compound	space group	method	remark	result
Ba3Nb2TiO9	P-3m1	HISS	-	unit-cell volume 197.2 Å³; number of atoms in the cell 15
LiNiOS	R3m	PET-OMat-S (machine-learned potential)	doubtful: it relaxed to a cell whose proportions differ from the given one's by over 8%	unit-cell volume (hexagonal axes, 12 atoms) 142.2 Å³
Pt4Co2PdNi	Amm2	EAM (force field)	-	unit-cell volume 213.7 Å³; number of atoms in the cell 16
La2AlSe5	C2/m	r2SCAN+rVV10	-	unit-cell volume (Z = 8) 1734 Å³
Hf2Cr2Si2C	C2/m	r2SCAN	-	unit-cell volume 196.1 Å³; number of formula units Z 2
Sc2Co4BeSi	R-3m	PBE	-	unit-cell volume (hexagonal axes, Z = 3) 293.0 Å³
Tl4Al3Si3O12F	P-43n	r2SCAN	-	unit-cell volume (Z = 2) 793.5 Å³
Sn2PbSi	P-4m2	LAK	-	unit-cell volume (Z = 1) 138.2 Å³; volume per atom 34.54 Å³
L21 Pd2ZrIn	-	rVV10	-	unit-cell volume 297.1 Å³; number of atoms in the cell 16; volume per atom 18.57 Å³
IrRhAl2	Cmme	BEEF-vdW	-	unit-cell volume 228.4 Å³; number of formula units Z 4; volume per atom 14.27 Å³
BaTe2	I4/mcm	r2SCAN	-	unit-cell volume (12 atoms) 474.5 Å³
Ta2Ti4C3	P3m1	r2SCAN	-	unit-cell volume 120.2 Å³; number of formula units Z 1; volume per atom 13.36 Å³
MgZnO2	P-4m2	PBEsol	-	unit-cell volume 47.39 Å³; number of formula units Z 1
CaMnSi2O6	R-3	r2SCAN	-	unit-cell volume (hexagonal axes, Z = 3) 379.4 Å³
Yb2Be2NiSi2O10	P2_1/c	r2SCAN+U	-	unit-cell volume 341.0 Å³; number of formula units Z 2
Nb2O5	Pmmn	SevenNet-0+D3(BJ) (machine-learned potential)	-	unit-cell volume 202.7 Å³; number of formula units Z 2; volume per atom 14.48 Å³
Mn3TlTe3	P6_3/m	PBEsol	-	unit-cell volume 306.1 Å³; number of formula units Z 2; volume per atom 21.86 Å³
MnFeGa2F10	C2/m	SevenNet-l3i5 (machine-learned potential)	-	unit-cell volume (28 atoms) 379.1 Å³
ZrW2O8	P213	LAK	-	unit-cell volume 788.9 Å³; number of formula units Z 4
HfPd3Si5	Imm2	mBEEF	-	unit-cell volume 298.1 Å³; number of formula units Z 2
In5Al3P5As3	P3m1	PBEsol	-	unit-cell volume 390.3 Å³; number of formula units Z 1
ZnIn2	Fm-3m	PBE+SOC	-	unit-cell volume 295.5 Å³; number of atoms in the cell 12
CsCl-type TiOs	-	rev-vdW-DF2	-	unit-cell volume (Z = 1) 29.16 Å³
ZnHgGe2P3As	P1	r2SCAN	-	unit-cell volume (8 atoms) 174.5 Å³
CaRhSi3	I4mm	PET-OMAD-S (machine-learned potential)	-	unit-cell volume 168.5 Å³; number of atoms in the cell 10
NaSrGaF6	P312	LDA	-	unit-cell volume 124.3 Å³; number of atoms in the cell 9
TaWMo	P3m1	optB88-vdW	-	unit-cell volume 49.82 Å³; number of atoms in the cell 3; volume per atom 16.61 Å³
LaMg2MnGaP4	P2_1/m	r2SCAN+rVV10	-	unit-cell volume 712.4 Å³; number of atoms in the cell 36
V5W4Al	P4/mmm	r2SCAN	-	unit-cell volume 144.5 Å³; number of formula units Z 1
Y2ScInN4	R-3m	PET-OMat-S (machine-learned potential)	-	unit-cell volume (hexagonal axes) 323.5 Å³; number of formula units Z 3
SrMgC4	C2/m	HSE06	-	unit-cell volume 372.4 Å³; number of atoms in the cell 24
NiBr2	I4_1/amd	r2SCAN+rVV10	-	unit-cell volume 276.2 Å³; number of atoms in the cell 12